First-principles data

At the PBEsol level, Ni7Sn in P-6m2, no. 187 (-2.4% biaxial strain in the (0001) plane) shows a cell volume per atom of 11.1 Å³/atom. According to r2SCAN+rVV10, Cu4AuPO4 in P-1, no. 2 has a cell volume per atom of 12.1 Å³/atom. According to r2SCAN+U, Li3MnAl3O7 in P21 has a cell volume per atom of 10.5 Å³/atom. According to rigid-ion Morse (force field), Sr2Sc2O5 in P4/mmm, no. 123 (-1% uniaxial strain along [100]) has a cell volume per atom of 14.8 Å³/atom. According to HSE06, Cu2HgSnSe2S2 in C2, no. 5 has a cell volume per atom of 23.2 Å³/atom. According to r2SCAN+U, Ni2Pt3O8 in C2/m, no. 12 has a cell volume per atom of 11.3 Å³/atom. According to r²SCAN, Hf5Sn3O in P63/mcm has a cell volume per atom of 19.0 Å³/atom. According to r²SCAN, K2LiP in R3m, no. 160 (remark: doubtful: two programs disagree under PBEsol) has a cell volume per atom of 28.0 Å³/atom. At the r²SCAN level, LaRuIn in C2/m shows a cell volume per atom of 23.9 Å³/atom. According to PBEsol, Ir2CdGa in P4/mmm has a cell volume per atom of 15.0 Å³/atom. According to r²SCAN, Cs2PbPuO6 in C2/m has a cell volume per atom of 17.7 Å³/atom. At the r2SCAN+rVV10 level, Pm6HgS4 in Cmcm shows a cell volume per atom of 25.3 Å³/atom.